Calculated properties

* triclinic disilver dimolybdate: PBE0-1/3 cell volume V 309.7 Å³, number of atoms in the cell 22
* Pt5Cr [Cmmm]: PET-OMat-S (machine-learned potential) cell volume V 180.8 Å³, number of formula units Z 2
* AlCuTa [P-62m]: r2SCAN cell volume V 132.7 Å³, number of atoms in the cell 9
* TaCu [Pm-3m]: PBEsol cell volume V 29.30 Å³, number of atoms in the cell 2, volume per atom 14.65 Å³
* La2CaSbN [P4/mmm]: SG4 cell volume V 121.4 Å³, number of formula units Z 1, volume per atom 24.27 Å³
* Li4Nb3Ti [Im-3m]: r2SCAN cell volume V 244.4 Å³, number of formula units Z 2
* actinium oxide iodide [P4/nmm]: r2SCAN+rVV10 cell volume V (Z = 2) 167.0 Å³, volume per atom 27.84 Å³
* Heusler Ni2ZrIn [Fm-3m]: r2SCAN cell volume V 246.4 Å³, number of formula units Z 4